First-principles data

Compound & Space group & Case & Method & Change in distance of the outermost Sn atoms from the slab midplane on relaxation [Å] & Change in distance of the outermost Sb atoms from the slab midplane on relaxation [Å] \\
\hline
(0 1 0)-oriented Sn$_2$AgSb$_3$ surface & Cc & half a layer of Sn$_2$Sb$_2$ termination above AgSnSb$_2$ & r2SCAN+rVV10 & -1.57 & -0.71 \\